- Mg4ScPS4 [P42/m]: hybrid DFT (HSE06) magnetic moment per formula unit 0.00 μB
- cobalt pyrovanadate (Co2V2O7) [P21/c]: DFT (r2SCAN) magnetic moment per formula unit 0.00 μB